Computed values

We ran SevenNet-0 (machine-learned potential) on a neutral Mg vacancy in Ba2MgSeO6 (Fm-3m) (40-atom cell, from the pure elements) and found that its formation enthalpy is 5.92 eV. When a neutral titanium monovacancy in TiPt6In (No. 123) (32-atom cell, from the pure elements) is calculated with GGA-PBEsol, the formation enthalpy is 4.76 eV. We ran N12 on a neutral hafnium monovacancy (site 3 of 3) in Hf5Cu3 (No. 123) (32-atom cell, Hf-rich) (remark: doubtful: it includes the strain energy of another functional's geometry) and found that its formation enthalpy is 3.61 eV. When a neutral carbon interstitial in ZrPd14Au (No. 123) (32-atom cell, from the pure elements) is calculated with r2SCAN+SOC, the formation enthalpy is 0.67 eV. We ran r²SCAN on a neutral titanium monovacancy in ordered TiGe0.25Si1.75 (No. 24) (site 4c at 0 0.25 0.88, Ti-rich) and found that its formation enthalpy is 3.89 eV. We ran r2SCAN+rVV10 on a neutral mercury monovacancy in Cs2K2HgAs2 (No. 166) (28-atom cell, from the pure elements) and found that its formation enthalpy is 1.64 eV. We ran r2SCAN+rVV10 on a neutral Ag vacancy in AgMg2InSe4 (I-42m) (Ag-rich) and found that its formation enthalpy is 1.41 eV. When a neutral Ni vacancy in NiPt5 (Cmmm) (Ni-rich) is calculated with r²SCAN, the formation enthalpy is 0.93 eV. We ran WC on a neutral oxygen interstitial in Mg7In2 (No. 162) (27-atom cell, In-rich) (remark: doubtful: it includes the strain energy of another functional's geometry) and found that its formation enthalpy is -4.64 eV. When a neutral Te-on-Cr antisite in CsCrTe2 (R-3m) (28-atom cell, from the pure elements) is calculated with r2SCAN+rVV10 (remark: doubtful: it includes the strain energy of another functional's geometry), the formation enthalpy is 2.12 eV. We ran GGA-PBEsol on neutral zirconium on the barium site in Ba2ZrRuO6 (No. 225) (30-atom cell, from the pure elements) and found that its formation enthalpy is 1.12 eV. When a neutral palladium monovacancy in Na2PdH4 (No. 139) (28-atom cell, from the pure elements) is calculated with HSE (remark: doubtful: it includes the strain energy of another functional's geometry), the formation enthalpy is 2.38 eV.